DFT (r2SCAN) gives YIn3N4 (P-3m1) a conventional cell volume (80 atoms) of 1237 Å³. DFT-PBEsol predicts that Ag6Al (C2/m) has a conventional cell volume (14 atoms) of 229.7 Å³.